First-principles data

## BaGdCuSeS2 in Cmcm, #63
r2SCAN+rVV10 results
largest sphere-integrated spin magnetic moment: 6.96 μB
E(best non-AM order) − E(best AM order): -0.5 meV per magnetic atom

## Na3CoO3 in P-1
r2SCAN+U results
stiffness matrix element C44: 31.8 GPa
stiffness matrix element C55: 30.9 GPa
stiffness matrix element C66: 25.8 GPa
stiffness matrix element C14: 1.4 GPa
stiffness matrix element C15: -3.4 GPa
stiffness matrix element C16: 2.6 GPa